Computed values

We ran HSE on a (100) slab of C2H10CdCl4N2 (P21/c) (outermost layer Cl, subsurface Cd, from the bulk band edges) and found that its VBM depth below vacuum is 8.04 eV.

When K3CeNp2Te6 (C2/m) is calculated with r2SCAN+rVV10, the energy above the hull (EAH) is 0.0 meV atom⁻¹, the cohesive energy per atom is 4.17 eV/atom, the theoretical density is 5.58 g cm⁻³ and the formation energy with SOC is -1.467 eV/atom.

When C substituting for O in Al11O15N (P1) (at (0.78, 0.74, 0.99), Wyckoff 1a) is calculated with r2SCAN with HSE06 band edges, the zero-phonon line (ZPL) for electron capture at q = 0 is 3.40 eV and the classical energy barrier to non-radiative electron capture by the defect in charge state 0 is 0.01 eV.

When Pd2AgB (R3m) is calculated with r²SCAN, the EFG Vzz (Ag) is -4.56 ×10²¹ V/m², the Ag-site field-gradient asymmetry parameter is 0.00, the EFG Vzz (B) is 0.22 ×10²¹ V/m², the B-site field-gradient asymmetry parameter is 0.00, the modulus of the boron nuclear quadrupole coupling e²Qq/h is 0.220 MHz and the highest nuclear quadrupole resonance frequency of boron is 0.110 MHz.